compound, space group, theory, result
cubic CuAg₃Br₄, Pm3̄m, DFT-r2SCAN, conventional cell volume 184.8 Å³; number of formula units Z 1
trigonal VHfTaC₃, P3̄m1, DFT-r2SCAN, conventional cell volume (Z = 2) 129.9 Å³
Hg3CdS4, P-43m, AM05, conventional cell volume 206.3 Å³; number of formula units Z 1
tetragonal W₃TaSi₈, P4/mmm, DFT-PBEsol, conventional cell volume (Z = 1) 163.2 Å³
Co4PdFe, Cm, MACE-MPA-0 (machine-learned potential), conventional cell volume (12 atoms) 144.3 Å³; volume per atom 12.03 Å³
tetragonal Hg₂SnCl₄, I4/m, r²SCAN+rVV10, conventional cell volume (14 atoms) 398.0 Å³
monoclinic K₃Nb₂AsSe₁₁, Cc, rVV10, conventional cell volume 1926 Å³; number of formula units Z 4; volume per atom 28.33 Å³
tetragonal ZrTiNi₂Cu₂In₂, P4̄m2, MACE-MPA-0 (machine-learned potential), conventional cell volume 124.2 Å³; number of formula units Z 1
monoclinic Li₂Y₂FeS₅, C2/m, DFT-r2SCAN, conventional cell volume (40 atoms) 770.8 Å³
cubic ZnCr₂Se₄, Fd3̄m, PBE+U, conventional cell volume 1217 Å³; number of formula units Z 8
monoclinic Sc₃TeS, P2₁/m, DFT-r2SCAN, conventional cell volume (10 atoms) 212.0 Å³
trigonal Pb₃P₂As₄Cl₄, P3m1, rev-vdW-DF2, conventional cell volume 347.3 Å³; number of formula units Z 1